Simulation summary

Al₂As₂CaO₇ in R32, rhombohedral; r2SCAN meta-GGA; absolute value of the nuclear quadrupole coupling constant of aluminum: 5.16 MHz; highest NQR transition frequency for Al: 1.55 MHz; principal component of the electric field gradient at the arsenic site: -26.2 ×10²¹ V/m²; (V_xx − V_yy)/V_zz at the As site: 0.00; absolute value of the nuclear quadrupole coupling constant of arsenic: 197 MHz; highest NQR transition frequency for As: 98.6 MHz
As₄LaY₃ in Cmmm, orthorhombic, neutral native As interstitial (Asᵢ), 48-atom cell, chemical potentials of the pure elements; DFT-LDA (remark: doubtful: it includes the strain energy of another functional's geometry); formation enthalpy: 1.89 eV
In2V2O7 in Fd-3m; r²SCAN+U; B_0: 216 GPa
HfIr2Al3 in Pmc21; r2SCAN meta-GGA; ħω_p (intraband, unscreened): 3.11 eV; smallest eigenvalue of the unscreened plasma frequency tensor: 2.81 eV; position of the lowest plasmon resonance: 19.92 eV; fraction of incident sunlight absorbed by an opaque specimen: 52 %; visible light transmittance of a 10 nm film: 27 %; energy width ΔE of the hyperbolic window: 0.00 eV
SnGe3S4 in Pm, electrons; r²SCAN + SOC (remark: The undoped crystal's own electrons and holes change the coefficient by 10 μV/K or more up to 10¹⁸ per cm³ at 900 K, and the second set's often at heavier doping and lower temperature too. Those values hang on the gap, and on giving electrons and holes the same relaxation time. r2SCAN usually makes a gap too narrow. HSE06 gives these bands a gap of 1.45 eV); Seebeck coefficient S at T = 900 K and doping concentration 1e+18 cm⁻³: -673 μV/K; Seebeck coefficient S at T = 900 K and doping concentration 1e+19 cm⁻³: -487 μV/K; Seebeck coefficient S at T = 900 K and doping concentration 1e+20 cm⁻³: -293 μV/K; Seebeck coefficient S at T = 900 K and doping concentration 1e+21 cm⁻³: -123 μV/K
Br₂EuH₆N₂ in C2/m, monoclinic; r²SCAN+rVV10; number of electrons in occupied 5d states per Eu atom: 0.8; occupied Eu 5d band center relative to the valence band maximum: -5.18 eV; number of electrons in occupied 4f states per Eu atom: 7.0; occupied Eu 4f band center relative to the valence band maximum: -0.11 eV; number of electrons in occupied 2p states per N atom: 4.3; occupied N 2p band center relative to the valence band maximum: -8.17 eV
Cu₂Zn in I4₁/amd, tetragonal; r2SCAN meta-GGA; calculated band gap: 0.00 eV
La₅S₈Tl in I4̄, tetragonal; r2SCAN meta-GGA; heat of formation: -2.29 eV per atom